Within r2SCAN+rVV10, amorphous Al74Si26 oxynitride with 11% N (remark: a learned potential made the glass) is found to have a S$_{vib}$ at T = 300 K of 1.55 k_B per atom and a zero-point energy (ZPE) of 95.8 meV/atom.
Within r2SCAN+rVV10, Ge$_{0.2}$Sb$_{0.15}$Te$_{0.37}$Se$_{0.28}$ glass (remark: a learned potential made the glass) is found to have a S$_{vib}$ at T = 300 K of 5.48 k_B per atom and a zero-point energy (ZPE) of 22.0 meV/atom.